Computed values

hybrid DFT (HSE06) run on Cu5Co6Nb (space group Cmmm, orthorhombic) (remark: doubtful: it relaxed to a cell whose proportions differ from the given one's by over 8%) finished: average DOS within approximately ±0.4 eV of the Fermi level = 0.356 states/eV per atom, near-EF spin polarization = -20.20 %, highest spin magnetic moment among all atomic sites = 1.977 Bohr magnetons
DFT (PBEsol) run on Ti2ZnO4 (space group Cmcm, orthorhombic) finished: average DOS within approximately ±0.4 eV of the Fermi level = 0.403 states/eV per atom
hybrid DFT (HSE06) run on MoTi5CN5 (space group P3m1, trigonal) finished: average DOS within approximately ±0.4 eV of the Fermi level = 0.331 states/eV per atom
BEEF-vdW run on TaSn3SSe7 (space group P3m1) finished: average DOS within approximately ±0.4 eV of the Fermi level = 0.246 states/eV per atom
r2SCAN+SOC run on Y3MgBa3Se8 (space group R-3m, rhombohedral), P_Se (6-fold site), 1 of 16 replaced finished: average DOS within approximately ±0.4 eV of the Fermi level = 0.165 states/eV per atom
DFT (PBEsol) run on NiSr2Si3 (space group P-62m, hexagonal) finished: average DOS within approximately ±0.4 eV of the Fermi level = 0.354 states/eV per atom
DFT (PBEsol) run on WZrN2 (space group P-6, hexagonal), Hf_Zr (3-fold site), 16.7% Hf substitution finished: average DOS within approximately ±0.4 eV of the Fermi level = 0.164 states/eV per atom
r2SCAN+rVV10 run on PtPd4Ni4 (space group I4/mmm) finished: average DOS within approximately ±0.4 eV of the Fermi level = 1.060 states/eV per atom, near-EF spin polarization = -71.66 %, highest spin magnetic moment among all atomic sites = 1.002 Bohr magnetons
r2SCAN+SOC run on TiZr2HfSi8 (space group Amm2, orthorhombic), Nb_Zr, 1 of 8 replaced finished: average DOS within approximately ±0.4 eV of the Fermi level = 0.283 states/eV per atom
DFT (PBEsol) run on NiRh2ScB (space group P4/mmm, tetragonal) finished: average DOS within approximately ±0.4 eV of the Fermi level = 0.167 states/eV per atom
hybrid DFT (HSE06) run on Cu2CaSr2 (space group P4/mbm, tetragonal), Y_Ca, 1 of 6 replaced finished: average DOS within approximately ±0.4 eV of the Fermi level = 0.567 states/eV per atom
DFT (PBEsol) run on Ir2VTaO8 (space group Immm, orthorhombic), +0.5% biaxial strain parallel to (001) finished: average DOS within approximately ±0.4 eV of the Fermi level = 0.400 states/eV per atom, near-EF spin polarization = 29.82 %, highest spin magnetic moment among all atomic sites = 0.876 Bohr magnetons, E(ε) − E(0) = 1.148 meV atom⁻¹, average in-plane stress (σxx + σyy)/2 (tensile > 0) = 3.329 GPa